Calculations on Y2Ir3Cu (R-3m) with MACE-MPA-0 (machine-learned potential) yield a volume of the conventional unit cell (hexagonal axes, Z = 3) of 321.1 Å³.